Computed values

CdZnHg<sub>2</sub>Te<sub>4</sub> (P-42m, no. 111)
functional: Stillinger-Weber (force field)
cell volume: 259.0 Å³
number of atoms in the cell: 8
volume per atom: 32.38 Å³

scandium(III) telluride (P2<sub>1</sub>/m, no. 11)
functional: PET-OMat-S (machine-learned potential)
unit-cell volume: 307.2 Å³
number of atoms in the cell: 10